Simulation summary

Compound, Space group, Theory, Result
Sc2YAlO6, R-3, PBEsol, unit cell volume (hexagonal axes) 350.3 Å³; number of atoms in the cell 30; volume per atom 11.68 Å³
RuAuCu4, No. 47, PET-OMat-S (machine-learned potential), unit cell volume (6 atoms) 79.95 Å³
In4PAsSb2, No. 156, RPBE, unit cell volume 266.2 Å³; number of atoms in the cell 8
AlSiTe3, No. 12, r2SCAN+rVV10, unit-cell volume (Z = 4) 584.9 Å³; volume per atom 29.25 Å³
fcc Cr, -, PET-OMat-S (machine-learned potential), volume of the conventional unit cell 47.30 Å³; number of atoms in the cell 4
ZnAlAsS, R3m, MACE-MPA-0 (machine-learned potential), "cell volume V (hexagonal axes, Z = 3) 263.4 Å³"
MgSc3O, No. 63, r2SCAN, volume of the conventional unit cell 370.3 Å³; number of formula units Z 4
In4Sb3Bi, No. 25, MACE-MPA-0 (machine-learned potential), unit cell volume (8 atoms) 295.0 Å³